DFT results

compound & symmetry & method & density ρ [g/cc] & E$_{hull}$ (compound itself excluded from the hull) [meV/atom] & cohesive energy (E$_{coh}$) [eV atom⁻¹] \\
\hline
Na2SbAsTe4 & P1 & r2SCAN & 4.95 & 27 & 2.55 \\